DFT results

| Formula | Symmetry | Case | Theory | Remark | Result | measured |
|---|---|---|---|---|---|---|
| Cs4BaNp3O12 | Im-3m | - | r2SCAN+U | - | average volume of cesium atoms by Bader partitioning 29.6 Å^3; average volume of barium atoms by Bader partitioning 22.8 Å^3; average volume of neptunium atoms by Bader partitioning 14.4 Å^3; average volume of oxygen atoms by Bader partitioning 14.5 Å^3 | - |
| beta-Ga2O3 | C2/m | Be on Ga's site next to Mg on Ga's site | HSE06 | - | binding energy of the complex (energy released on pairing) for Be_Ga^{0} + Mg_Ga^{0} ⇌ (Be_Ga–Mg_Ga)^{0} 0.70 eV; binding energy of the complex (energy released on pairing) for Be_Ga^{0} + Mg_Ga^{-1} ⇌ (Be_Ga–Mg_Ga)^{-1} 0.05 eV; binding energy of the complex (energy released on pairing) for Be_Ga^{-1} + Mg_Ga^{-1} ⇌ (Be_Ga–Mg_Ga)^{-2} -0.37 eV | - |
| Sn3SiO8 | I-42m | - | MACE-MPA-0 (machine-learned potential) | - | ΔEf -1.92 eV/atom | - |
| V2Te3Se | C2/m | - | r2SCAN+rVV10 | - | average volume of vanadium atoms by Bader partitioning 11.0 Å^3; average volume of tellurium atoms by Bader partitioning 32.3 Å^3; average volume of selenium atoms by Bader partitioning 27.8 Å^3 | - |
| SnYCsBr6 | P312 | - | r2SCAN+rVV10 | - | n-type DOS effective mass 2.6 m₀; effective DOS Nc (T = 300 K) 1.1e+20 per cm³; energy distance from the lowest conduction band to the next 0.15 eV; effective mass of holes 5.8 m₀; DOS effective mass m*_DOS (holes) 6.4 m₀; valence band effective density of states Nv at room temperature 4e+20 per cm³ | - |
| Zn3LaP3 | P6_3/m | - | r2SCAN | - | lanthanum electric field gradient (Vzz) -12.3 ×10²¹ V/m²; (Vxx − Vyy)/Vzz at the La site 0.00; size of the La NMR quadrupolar coupling CQ 61.5 MHz; max. NQR freq. (La) 13.2 MHz; zinc electric field gradient (Vzz) 11.8 ×10²¹ V/m²; (Vxx − Vyy)/Vzz at the Zn site 0.10 | - |
| CuAl(001) on a Ba2In2O5(100) substrate | - | - | r2SCAN+rVV10 with HSE06 band edges | this method failed a lab check: a barrier's change between two metals on one substrate | Ec − EF at the interface 0.398 eV; EF − Ev at the interface 1.78 eV | - |
| CsCl-type AlCo | - | - | r2SCAN | - | bulk modulus B0 178 GPa | bulk modulus 162 GPa (CsCl type) |